DFT results

1. hexagonal ScMgSn (P6$_3$/mmc, hexagonal): r2SCAN average interband ε₂ between 800 and 2500 nm 32
2. monoclinic Y$_3$RhTe (P2$_1$/m, monoclinic): r2SCAN+rVV10 imaginary part of the dielectric constant due to interband transitions at 3 eV 9.6, imaginary part of the dielectric constant due to interband transitions at 5 eV 7.7
3. tetragonal Ti$_2$Pd$_2$In (P4$_2$/mnm, tetragonal): r2SCAN PDOS(E$_F$) of titanium 3d orbitals per eV per atom of Ti 1.13, PDOS(E$_F$) of palladium 4d orbitals per eV per atom of Pd 0.15, PDOS(E$_F$) of indium 5s orbitals per eV per atom of In 0.022, PDOS(E$_F$) of indium 5p orbitals per eV per atom of In 0.33
4. HfZrO$_4$ (Pc, monoclinic), Ti$_{\mathrm{Hf}}$-Ga$_{\mathrm{Hf}}$ complex, chemically ordered alloy: HSE06 (remark: the host may rearrange around Ga_Hf–Ti_Hf(+2); another spin is within 0.1 eV) total spin moment for q = +2 3 Bohr magnetons
5. rhombohedral BiScTe$_3$ (R3m, rhombohedral), N$_{\mathrm{Te}}$ center, crystallographic site 3a located at 0, 0, 0.82: HSE06 (0/-) level relative to the valence band maximum 0.00 eV, (0/-) level's depth below the conduction band minimum 1.29 eV
6. hexagonal RbZnF3 (P63/mmc): r2SCAN static dielectric constant 7.2
7. Mg11Ni4Sn9 (Cmmm), 119Sn Mössbauer spectrum: r2SCAN mean isomer shift δ with respect to CaSnO$_3$ or SnO$_2$ 2.14 mm/s
8. trigonal Ba$_3$P$_2$S$_8$ (P$\bar{3}$m1, trigonal): GW (G0W0@r2SCAN) theoretical minimum direct band gap 3.73 eV, quasiparticle renormalization factor Z at the VBM 0.78, renormalisation factor Z at the conduction-band minimum 0.81, theoretical band gap including spin-orbit coupling 3.73 eV, theoretical minimum vertical band gap in the presence of SOC 3.73 eV
9. tetragonal Sc$_2$Rh$_5$AlB$_2$ (P4/mbm, tetragonal), holes: r2SCAN+SOC (remark: The undoped crystal's own electrons and holes change the coefficient by 10 μV/K or more up to 10²¹ per cm³ at 300 K, up to 10²¹ at 600 K and up to 10²¹ at 900 K, and the second set's often at heavier doping and lower temperature too. Those values hang on the overlap, and on giving electrons and holes the same relaxation time. r2SCAN can close a real gap. HSE06 gives these bands no gap) thermoelectric power (TEP) at 900 K with doping of 1e+18 per cubic centimetre 28 uV/K, thermoelectric power (TEP) at 900 K with doping of 1e+19 per cubic centimetre 28 uV/K, thermoelectric power (TEP) at 900 K with doping of 1e+20 per cubic centimetre 29 uV/K, thermoelectric power (TEP) at 900 K with doping of 1e+21 per cubic centimetre 31 uV/K
10. CaZrO$_3$(001) deposited on Ba$_3$V$_2$O$_8$(01$\bar{1}$2): r2SCAN+rVV10 with HSE06 band edges VBO (film − the substrate) 0.57 eV, CBO (film − the substrate) 0.86 eV
11. tetragonal Nd$_2$O$_2$Te (I4/mmm, tetragonal): r2SCAN+SOC S$_{undoped}$(900 K) 724 uV/K
12. AgAl3As2Se2 (P-4m2): r2SCAN+SOC number density of carriers of each sign without doping at 900 K 3.1e+15 per cm³
13. tetragonal Ti$_2$TaPd (P4/mmm, tetragonal): MACE-MPA-0 (machine-learned potential) G$_{Hill}$ 45.27 GPa, E$_{VRH}$ 123.9 GPa, C$_{11}$ 191.4 GPa, C$_{12}$ 136.8 GPa, C$_{13}$ 135.3 GPa, C$_{33}$ 216.4 GPa
14. trigonal Zn$_2$SeS (P3m1, trigonal), at T = 600 K: r2SCAN size of cubic forces relative to harmonic forces in per cent for classical thermal motion 30, percentage contribution of four-phonon processes to the scattering of heat-carrying phonons 24, coherences' conductivity κ$_C$ as a percentage of total lattice thermal conductivity 1
15. tetragonal Ti$_6$FeNi (I4/mmm, tetragonal): r2SCAN Weiss temperature θ$_W$ 222 K
16. monoclinic Sr$_2$LaTaO$_6$ (P2$_1$/c, monoclinic), electrons: r2SCAN+SOC thermoelectric power (TEP) at 600 K with doping of 1e+18 per cubic centimetre -632 uV/K, thermoelectric power (TEP) at 600 K with doping of 1e+19 per cubic centimetre -436 uV/K, thermoelectric power (TEP) at 600 K with doping of 1e+20 per cubic centimetre -256 uV/K, thermoelectric power (TEP) at 600 K with doping of 1e+21 per cubic centimetre -136 uV/K
17. cubic UB$_{12}$ (Fm$\bar{3}$m, cubic): r2SCAN DOS at E$_F$ with SOC 0.30 per eV per atom
18. tetragonal TaV$_2$Au$_2$ (I4/mmm, tetragonal): r2SCAN V$_{zz}$(Ta) 6.29 ×10²¹ V/m², η of the EFG at Ta 0.06, abs(C$_Q$) for Ta 482 MHz, highest ν$_{NQR}$(Ta) 103 MHz, V$_{zz}$(V) 0.78 ×10²¹ V/m², η of the EFG at V 0.16
19. pyrochlore Dy$_2$Sn$_2$O$_7$(111): r2SCAN (remark: may be polar) surface energy γ 1.65 J/m2
20. hexagonal LaRu$_3$B$_2$ (P6/mmm, hexagonal): r2SCAN Drude plasma energy 4.5 eV, ⟨v_F²⟩^(1/2) 0.42 ×10⁶ m/s, spin-summed density of states at the Fermi energy 0.61 per eV per atom, total e–ph coupling constant 0.68, transport e-ph coupling strength (λ$_{tr}$) 0.72, phonon energy ħω where cumulative λ$_{tr}$(ω) reaches λ$_{tr}$/2 16 meV
21. CaTa$_4$O$_{11}$(11$\bar{2}$0) with a ThNi$_2$(10$\bar{1}$1) overlayer: r2SCAN+rVV10 (remark: this method failed a lab check: work of separation) work of separation per unit area 2.24 J/m2
22. tetragonal AgMg$_2$AlTe$_4$ (I$\bar{4}$2m, tetragonal): r2SCAN NLO coefficient d$_{powder}$ 16.1 pm/V, largest nonlinear optical coefficient d with fundamental and second harmonic polarised in the same direction 22.0 pm/V, Miller's delta 0.124 pm/V
23. orthorhombic Mn$_3$Al$_2$Ge (Pmmm, orthorhombic): r2SCAN crystal density 5.75 g/cm³, signed distance to the hull of all other phases (positive above) 15 meV/atom, cohesion energy 3.71 eV/atom, DOS at the Fermi level 0.40 per eV per atom
24. Rb2CoPdO4 (Amm2): r2SCAN+U Weiss temperature θ$_W$ -30 K
25. Ge7Sb (R3m): RPA@r2SCAN (remark: doubtful: the cell and its end members may not have kept one structure) mixing enthalpy (reference states: Sb and Ge, both in space group R$\bar{3}$m) 47.88 meV/atom
26. beta-NaLiSO$_4$: r2SCAN energy separation between the two highest valence bands 0.00 eV
27. (NH₄)₆Rb₃TlMg₉RuF₃₀ (P1, triclinic): HSE06 theoretical band-gap energy 4.20 eV
28. MnAs(10$\bar{1}$0) with an Ir(110) overlayer: r2SCAN+rVV10 work of separation per unit area 3.77 J/m2, smallest cross-interface atomic separation 2.42 Å, work function of the film minus that of the substrate -0.0279 eV
29. monoclinic Bi$_3$AsTe$_2$ (C2/c, monoclinic): r2SCAN+rVV10 C46 21.1 GPa
30. BiHP4O12 (P-1): r2SCAN shifted to the HSE06 gap+SOC long-wavelength index of refraction 1.69, optical permittivity ε$_{opt}$ 2.87, index of refraction n for 589 nm light 1.72, static electronic birefringence 0.042, birefringence Δn at 589 nm 0.044, ν$_d$ 45
31. NbGe$_2$(0001) with a hexagonal Co(0001) overlayer: r2SCAN+rVV10 work of separation per unit area 4.00 J/m2, smallest cross-interface atomic separation 2.43 Å, work function of the film minus that of the substrate 0.75 eV
32. orthorhombic AgCu$_2$PS$_4$ (Pmn2$_1$, orthorhombic), vanadium at the Cu position, at the chemical potential limit most favorable to the defect: r2SCAN with HSE06 band edges formation energy E$_f$ of the defect with charge -4 for a Fermi level at the top of the valence band 11.56 eV